Rb2K2O(O2) (space group Pmmm)
functional: derived from G0W0 from HSE06
ΔE_g (G₀W₀ − HSE06): 1.25 eV